Calculated properties

| Compound | Space group | Theory | Result |
|---|---|---|---|
| monoclinic silver bismuth oxide (AgBi3O6) | P2/m | MS-B86bl | unit cell volume 157.2 Å³; number of formula units Z 1 |
| Ca3Mg2Ga4 | C2/m | r2SCAN meta-GGA | unit cell volume 432.1 Å³; number of atoms in the cell 18; volume per atom 24.01 Å³ |